At the r2SCAN level, Sc4As3Te [Cmmm] shows a NN Sc–As separation of 2.68 angstrom and a NN Sc–Te separation of 2.89 angstrom.
According to r2SCAN, Sr5(AsO4)3F [P63/m] has a NN As–O separation of 1.69 angstrom, a NN Sr–F separation of 2.45 angstrom and a NN Sr–O separation of 2.51 angstrom.
According to r²SCAN+rVV10, SrI2-type EuI2 has a NN Eu–I separation of 3.24 angstrom.
At the r²SCAN+U level, O5 Ta1 W1 [C2/c] shows a NN W–O separation of 1.87 angstrom and a NN Ta–O separation of 1.94 angstrom.
At the r²SCAN+rVV10 level, Sb2 Se2 Te1 [R-3m] shows a NN Sb–Se separation of 2.81 angstrom and a NN Sb–Te separation of 3.15 angstrom.
At the r2SCAN level, C2 Co1 La1 [Amm2] shows a nearest-neighbour C–C distance of 1.37 angstrom, a NN Co–C separation of 1.98 angstrom and a NN La–C separation of 2.78 angstrom.
At the r2SCAN level, Ga1 Rh1 V6 [Pm-3] shows a nearest-neighbour V–V distance of 2.35 angstrom, a NN V–Rh separation of 2.65 angstrom and a NN V–Ga separation of 2.66 angstrom.
According to r²SCAN+rVV10, C14H10Cu2N6O [Pc] has a NN Cu–N separation of 1.87 angstrom.
At the r2SCAN level, Al3 C3 Mn4 Nb2 [C2/c] shows a NN Mn–C separation of 1.96 angstrom, a NN Nb–C separation of 2.18 angstrom and a nearest-neighbour Al–Al distance of 2.58 angstrom.
According to r²SCAN+rVV10, C9H9N3O6RbS2V [P-1] has a NN V–O separation of 1.62 angstrom, a NN C–S separation of 1.73 angstrom and a NN Rb–O separation of 2.92 angstrom.
At the r²SCAN+U level, F1 O4 P1 V1 [P-1] shows a NN P–O separation of 1.49 angstrom, a NN V–F separation of 1.73 angstrom and a NN V–O separation of 1.84 angstrom.
According to r2SCAN, Na4P2S6 [C2/m] has a NN P–S separation of 2.03 angstrom and a NN Na–S separation of 2.85 angstrom.
According to r²SCAN+rVV10, C5H22B11NSn [P-1] has a NN H–C separation of 1.09 angstrom, a NN H–B separation of 1.19 angstrom, a NN N–C separation of 1.29 angstrom, a NN N–B separation of 1.55 angstrom and a NN Sn–C separation of 2.11 angstrom.
According to r2SCAN, La4 Sc1 Y15 [P4/mmm] has a NN Y–Sc separation of 3.55 angstrom, a nearest-neighbour Y–Y distance of 3.55 angstrom and a NN La–Y separation of 3.61 angstrom.
According to r2SCAN, Co2 La3 Si3 [P21/m] has a NN Co–Si separation of 2.30 angstrom, a NN La–Co separation of 2.89 angstrom and a NN La–Si separation of 2.95 angstrom.
At the r2SCAN level, Sc4NSe2S [P2/m] shows a NN Sc–N separation of 2.26 angstrom, a NN Sc–S separation of 2.54 angstrom and a NN Sc–Se separation of 2.67 angstrom.
According to r2SCAN, Ag9 Au2 Zn1 [P4/mmm] has a nearest-neighbour Ag–Ag distance of 2.84 angstrom, a NN Ag–Zn separation of 2.84 angstrom and a NN Ag–Au separation of 2.90 angstrom.
At the r²SCAN+rVV10 level, Ac1 La2 Rb3 Se6 [C2/m] shows a NN La–Se separation of 3.04 angstrom, a NN Ac–Se separation of 3.11 angstrom and a NN Rb–Se separation of 3.43 angstrom.
At the r2SCAN level, Al3 Fe1 In2 Y3 [P-62m] shows a NN Fe–Al separation of 2.72 angstrom, a NN In–Al separation of 2.87 angstrom and a NN Y–Fe separation of 2.89 angstrom.
According to r²SCAN+U, bixbyite Ni2O3 has a NN Ni–O separation of 1.87 angstrom.
At the r2SCAN level, YFeGe2 [P21/m] shows a NN Fe–Ge separation of 2.30 angstrom and a NN Y–Ge separation of 3.05 angstrom.
At the r2SCAN level, Y7S [Cmcm] shows a NN Y–S separation of 2.84 angstrom and a nearest-neighbour Y–Y distance of 3.47 angstrom.
At the r²SCAN+U+rVV10 level, KNiPdBr6 [C2] shows a NN Pd–Br separation of 2.48 angstrom, a NN Ni–Br separation of 2.50 angstrom and a NN K–Br separation of 3.20 angstrom.
According to r2SCAN, Ag1 Be4 O7 Sb1 [P63mc] has a NN Be–O separation of 1.64 angstrom, a NN Sb–O separation of 1.98 angstrom and a NN Ag–O separation of 2.72 angstrom.